Simulation summary

r2SCAN+rVV10 gives anosovite-type Ta3N5 (001) covered by orthorhombic Ca2Sn (001) a work of separation of 1.80 J/m², a shortest distance across of 2.32 Å and an interface dipole of -0.378 eV.
evGW0@r2SCAN gives Li3WO3F3 [R3] a calculated band gap of 8.14 eV.
DFT-r2SCAN gives hexagonal Y2IrGa3 [P63/mmc] a nearest neighbours (Ir–Ga) of 2.66 Å and a nearest neighbours (Y–Ga) of 3.03 Å.
r2SCAN+rVV10 gives monoclinic BiMgAuTe3 [P21/m] (remark: has imaginary modes) a most imaginary phonon frequency of -22 cm-1 and a highest phonon frequency of 264 cm-1.
DFT-HSE06 predicts that tetragonal Ga4NP2As [I-42m] (+3.6% shear strain between [110] and [001]) has a lowest optical phonon at the zone centre (negative if imaginary) of 107.1 cm⁻¹.
DFT-r2SCAN predicts that monoclinic ordered CdSnSb1.5P0.5 [C2] has a bulk modulus of 47 GPa.
DFT-r2SCAN predicts that tetragonal LaCoBN [P4/nmm] (remark: metallic, and in good metals electrons carry most of the heat) has an electronic thermal conductivity by Wiedemann Franz at 300 K of 23 W/(m K), a bulk over shear modulus of 2.19, a longitudinal sound speed of 6.18 km/s, a transverse sound speed of 3.29 km/s, a mean sound speed of 3.67 km/s, a Debye temperature of 468 K and a minimum lattice thermal conductivity of 1.3 W/(m K).
DFT-r2SCAN gives hexagonal CeRhPbH2 [P63/mmc] a magnetisation of 0.17 T and a spin polarisation at Fermi level of -2 %.
r2SCAN+rVV10 gives monoclinic CsPb3Br7 [C2/m] a band centre from the valence band top (filled shells, Br 4p) of -1.52 eV.
PET-OMat-S (machine-learned potential) gives the (10-10) facet of hexagonal HfMoAs [P-62m] (6.1 Å film) a surface energy of 1.83 J/m2.
DFT-r2SCAN gives rhombohedral Y3BiO6 [R-3] a shear modulus (Hill average) of 56.12 GPa, a Young's modulus (Hill average) of 148.7 GPa, an elastic constant C11 of 219.0 GPa, an elastic constant C12 of 88.18 GPa and an elastic constant C13 of 114.5 GPa.
r2SCAN shifted to the HSE06 gap predicts that monoclinic CaNp4O12 [C2/m] has a calculated onset above band gap of 0.05 eV, an onset of direct absorption at 10 per μm of 3.11 eV, a direct absorption at 589 nm of 0.00 per μm and an efficiency of an ideal solar cell 0.5 μm thick by direct absorption of 11.1 %.